First-principles data

| crystal | symmetry | theory | remark | result |
|---|---|---|---|---|
| rhombohedral Fe2BiNbO6 | No. 146 | rVV10 | another spin order may be lower | magnetic moment per formula unit 8.0 μB |
| NaLuO2 | C2/c | r2SCAN+rVV10 | - | magnetic moment 0.00 μB/formula unit |
| Fe8Ni | I4/mmm | r²SCAN | - | magnetic moment per formula unit 22.30 μB |
| tetragonal SrAg2O4 | No. 88 | r2SCANh | - | magnetic moment 0.00 μB/formula unit |
| orthorhombic VPd2 | No. 71 | r²SCAN | - | magnetic moment per formula unit 0.00 μB |
| monoclinic CrFe3As4 | No. 6 | r²SCAN | - | total spin moment per formula unit 0.00 μB |
| GdScO3 | P3m1 | HSEsol | another spin order may be lower | total magnetic moment 7.0 μB/formula unit |
| La4FeCo3Sn4N4 | I-42m | HSE06 | doubtful; another spin order may be lower | magnetic moment per formula unit 4.00 μB |
| tetragonal Na3CoO2 | No. 136 | r2SCAN+rVV10 | other calculations of this phase find no net moment | total spin moment 2.00 μB per formula unit |
| Ni5SiTe2 | I4/mmm | r2SCAN+rVV10 | - | total magnetic moment per formula unit 0.00 μB |
| PbPu(HF2)2F4 | C2/m | r²SCAN | - | total spin moment per formula unit 4.00 μB |
| cubic Ti3Mn4Al | No. 229 | r²SCAN | - | total magnetization 4.94 μB per formula unit |
| In31HfTe16S32 | P1 | r2SCAN+rVV10 | the magnetic order is undecided | total magnetic moment 1.00 μB/formula unit |
| SrZnSn | P63/mmc | r²SCAN | - | total magnetic moment 0.00 μB per formula unit |
| Zr2FeIn | P4/mmm | GGA-PBEsol | - | magnetic moment per formula unit 0.64 μB |
| monoclinic La4Cu2ZnMoO12 | No. 12 | r2SCAN+U | - | magnetic moment 0.00 μB/formula unit |
| monoclinic HfZrFe | No. 12 | r²SCAN | - | total magnetic moment 0.00 μB/formula unit |
| tetragonal magnesium thioaluminate (MgAl2S4) | No. 82 | r²SCAN | - | magnetic moment 0.00 μB/formula unit |
| MnPd6Bi | P4/mmm | GGA-PBEsol | - | net magnetic moment 4.70 μB per formula unit |
| monoclinic titanium tritelluride (TiTe3) | No. 11 | r2SCAN+rVV10 | - | magnetic moment 0.00 μB per formula unit |
| L12 Fe3Ge | - | r²SCAN | - | total spin moment 7.83 μB/formula unit |
| orthorhombic RbIn2Ga2P2 | No. 71 | GGA-PBEsol | - | total magnetic moment 0.00 μB per formula unit |
| hexagonal MgMn6Ga2Ge4 | No. 191 | r²SCAN | - | total spin moment 0.00 μB/formula unit |
| cubic barium hexafluorosilicate (BaSiF6) | No. 216 | r²SCAN | - | magnetic moment 0.00 μB per formula unit |
| orthorhombic Fe3Pd | No. 65 | LDA | another spin order may be lower | net moment 7.98 μB/formula unit |
| Fe2O(AsO4) | C2/m | r2SCAN+U | - | magnetic moment per formula unit 0.00 μB |
| hexagonal silver iron sulfide (AgFeS2) | No. 194 | PBEsol+SOC | another spin order may be lower | magnetic moment 1.00 μB/formula unit |
| B20 manganese monosilicide | No. 198 | GGA-PBEsol | - | net magnetic moment 0.91 μB per formula unit |
| rhombohedral Cs3Rb5(SeH)4I4 | No. 160 | r2SCAN+rVV10 | - | magnetic moment per formula unit 0.00 μB |
| tetragonal BaLaTi2O6 | No. 123 | GGA-PBE | - | total magnetic moment 0.00 μB/formula unit |
| cubic Ba2CrRuO6 | No. 225 | r²SCAN | - | total magnetic moment 0.00 μB per formula unit |
| tetragonal Gd2YAl3Si2O10N2 | No. 88 | r²SCAN | the magnetic order is undecided | net moment per formula unit 0.00 μB |